Within r²SCAN, SrSnS$_{3}$ (Pnma) is found to have a conduction-band Fröhlich electron–phonon coupling constant of 1.42, a conduction-band polaron binding energy of 47 meV and a polaron effective mass m*$_{p}$ (electron) of 0.82 m_e. Within r2SCAN+rVV10 and r2SCAN, Cu$_{2}$Ga$_{2}$Te$_{3}$Se (C2) is found to have a conduction-band Fröhlich electron–phonon coupling constant of 0.087, a conduction-band polaron binding energy of 2.3 meV, a polaron effective mass m*$_{p}$ (electron) of 0.080 m_e, a hole Fröhlich coupling constant of 0.178, a hole-polaron binding energy E$_{b}$ of 4.7 meV and an average LO phonon energy of 26 meV. Within r²SCAN, In6WO12 (R-3) is found to have a conduction-band Fröhlich electron–phonon coupling constant of 1.45, a conduction-band polaron binding energy of 88 meV, a polaron effective mass m*$_{p}$ (electron) of 0.36 m_e, a hole Fröhlich coupling constant of 8.69 and an average LO phonon energy of 60 meV. TaO(PO4) (P4/n) was studied in r²SCAN, where its conduction-band Fröhlich electron–phonon coupling constant equals 3.56, its conduction-band polaron binding energy equals 331 meV, its polaron effective mass m*$_{p}$ (electron) equals 5.0 m_e, its hole Fröhlich coupling constant equals 3.73, its hole-polaron binding energy E$_{b}$ equals 348 meV and its average LO phonon energy equals 88 meV. BiOS (I4/mmm) was studied in r2SCAN+rVV10 and r2SCAN, where its conduction-band Fröhlich electron–phonon coupling constant equals 1.15, its conduction-band polaron binding energy equals 45 meV, its hole Fröhlich coupling constant equals 1.42, its hole-polaron binding energy E$_{b}$ equals 57 meV and its average LO phonon energy equals 39 meV. Within r²SCAN, Sc$_{2}$In$_{4}$O$_{9}$ (P$\bar{3}$c1) is found to have a conduction-band Fröhlich electron–phonon coupling constant of 1.24, a conduction-band polaron binding energy of 94 meV, a polaron effective mass m*$_{p}$ (electron) of 0.41 m_e, a hole Fröhlich coupling constant of 2.73, a hole-polaron binding energy E$_{b}$ of 211 meV and a m$_{pol}$ (holes) of 2.7 m_e. Within r2SCAN+rVV10 and r2SCAN, pyrite-type CdSe$_{2}$ is found to have a conduction-band Fröhlich electron–phonon coupling constant of 0.885, a conduction-band polaron binding energy of 16 meV, a polaron effective mass m*$_{p}$ (electron) of 0.53 m_e, a hole Fröhlich coupling constant of 1.01, a hole-polaron binding energy E$_{b}$ of 19 meV and a m$_{pol}$ (holes) of 0.60 m_e. InV$_{3}$O$_{9}$ (C2/c) was studied in r²SCAN, where its conduction-band Fröhlich electron–phonon coupling constant equals 5.16, its conduction-band polaron binding energy equals 341 meV and its average LO phonon energy equals 61 meV. Cu$_{6}$NbVSe$_{8}$ (P$\bar{4}$2m) was studied in r²SCAN, where its conduction-band Fröhlich electron–phonon coupling constant equals 0.185, its conduction-band polaron binding energy equals 5.1 meV, its polaron effective mass m*$_{p}$ (electron) equals 1.8 m_e, its hole Fröhlich coupling constant equals 0.117, its hole-polaron binding energy E$_{b}$ equals 3.2 meV and its m$_{pol}$ (holes) equals 0.69 m_e. Within r²SCAN, CsNa2Cl3·2H2O (C2/c) is found to have a conduction-band Fröhlich electron–phonon coupling constant of 3.99, a conduction-band polaron binding energy of 109 meV, a polaron effective mass m*$_{p}$ (electron) of 1.1 m_e and an average LO phonon energy of 26 meV. Within r²SCAN, BaZrN$_{2}$ (P4/nmm) is found to have a conduction-band Fröhlich electron–phonon coupling constant of 1.37, a conduction-band polaron binding energy of 67 meV, a polaron effective mass m*$_{p}$ (electron) of 0.52 m_e, a hole Fröhlich coupling constant of 1.80, a hole-polaron binding energy E$_{b}$ of 89 meV and a m$_{pol}$ (holes) of 1.0 m_e. Within r2SCAN+rVV10 and r2SCAN, Ho(OH)$_{2}$Cl (P2$_{1}$/m) is found to have a conduction-band Fröhlich electron–phonon coupling constant of 3.37, a conduction-band polaron binding energy of 168 meV, a polaron effective mass m*$_{p}$ (electron) of 2.1 m_e, a hole Fröhlich coupling constant of 4.45, a hole-polaron binding energy E$_{b}$ of 226 meV and an average LO phonon energy of 47 meV. Within r²SCAN, YBiO$_{3}$ (Pnma) is found to have a conduction-band Fröhlich electron–phonon coupling constant of 2.36, a conduction-band polaron binding energy of 140 meV, a polaron effective mass m*$_{p}$ (electron) of 1.4 m_e, a hole Fröhlich coupling constant of 3.12, a hole-polaron binding energy E$_{b}$ of 187 meV and a m$_{pol}$ (holes) of 2.9 m_e. CoBO3 (R-3c) was studied in r2SCAN+U, where its conduction-band Fröhlich electron–phonon coupling constant equals 0.830, its conduction-band polaron binding energy equals 85 meV, its hole Fröhlich coupling constant equals 0.791, its hole-polaron binding energy E$_{b}$ equals 83 meV and its average LO phonon energy equals 102 meV. BaCdAs$_{2}$O$_{7}$ (P$\bar{1}$) was studied in r²SCAN, where its conduction-band Fröhlich electron–phonon coupling constant equals 2.64, its conduction-band polaron binding energy equals 111 meV, its polaron effective mass m*$_{p}$ (electron) equals 0.70 m_e, its hole Fröhlich coupling constant equals 7.68 and its average LO phonon energy equals 40 meV. beta-Ca$_{3}$Al$_{2}$N$_{4}$ was studied in r²SCAN, where its conduction-band Fröhlich electron–phonon coupling constant equals 2.36, its conduction-band polaron binding energy equals 160 meV, its polaron effective mass m*$_{p}$ (electron) equals 2.2 m_e, its hole Fröhlich coupling constant equals 2.31, its hole-polaron binding energy E$_{b}$ equals 158 meV and its m$_{pol}$ (holes) equals 2.1 m_e. BiSiF$_{7}$ (P2$_{1}$) was studied in r²SCAN, where its conduction-band Fröhlich electron–phonon coupling constant equals 6.30, its hole Fröhlich coupling constant equals 9.42 and its average LO phonon energy equals 51 meV. BaMgS$_{2}$ (Pnma) was studied in r2SCAN+rVV10 and r2SCAN, where its conduction-band Fröhlich electron–phonon coupling constant equals 2.08, its conduction-band polaron binding energy equals 69 meV, its polaron effective mass m*$_{p}$ (electron) equals 0.75 m_e, its hole Fröhlich coupling constant equals 3.32, its hole-polaron binding energy E$_{b}$ equals 116 meV and its average LO phonon energy equals 32 meV. Within r2SCAN+rVV10 and r2SCAN, SbPS (P1) is found to have a conduction-band Fröhlich electron–phonon coupling constant of 0.296, a conduction-band polaron binding energy of 8.0 meV, a polaron effective mass m*$_{p}$ (electron) of 0.36 m_e, a hole Fröhlich coupling constant of 0.294, a hole-polaron binding energy E$_{b}$ of 8.0 meV and a m$_{pol}$ (holes) of 0.44 m_e. Within r2SCAN+rVV10 and r2SCAN, Cd$_{2}$Sn$_{2}$AsP$_{3}$ (C2) is found to have a conduction-band Fröhlich electron–phonon coupling constant of 0.079, a conduction-band polaron binding energy of 2.8 meV, a polaron effective mass m*$_{p}$ (electron) of 0.057 m_e, a hole Fröhlich coupling constant of 0.171, a hole-polaron binding energy E$_{b}$ of 6.1 meV and an average LO phonon energy of 36 meV. Cd3BeSe4 (P-43m) was studied in r2SCAN+rVV10 and r2SCAN, where its conduction-band Fröhlich electron–phonon coupling constant equals 0.454, its conduction-band polaron binding energy equals 13 meV, its polaron effective mass m*$_{p}$ (electron) equals 0.15 m_e, its hole Fröhlich coupling constant equals 1.48, its hole-polaron binding energy E$_{b}$ equals 43 meV and its average LO phonon energy equals 29 meV.